{"formula": "In3Sb2As", "sg": "#21", "xc": "GGA-PBE", "volume of the conventional unit cell [Å³]": 819.0, "number of formula units Z": 4}
{"formula": "Sc2S2Se", "sg": "#166", "xc": "LDA", "volume of the unit cell (hexagonal axes, Z = 3) [Å³]": 311.7}
{"formula": "Al12PdMg16", "sg": "#160", "xc": "r²SCAN", "unit cell volume (hexagonal axes) [Å³]": 1682, "number of formula units Z": 3}
{"formula": "GeSi4C4Sn", "sg": "I-4", "xc": "r²SCAN", "volume of the conventional unit cell [Å³]": 262.5, "number of atoms in the cell": 20, "volume per atom [Å³]": 13.12}